## C10H8Cl2AgI2N2 in P-1
r2SCAN+D3(BJ) results
unit cell volume: 341.9 Å³
number of atoms in the cell: 25

## Zn2AuRh3 in P4/mmm
DFT (r2SCAN) results
cell volume V (6 atoms): 84.79 Å³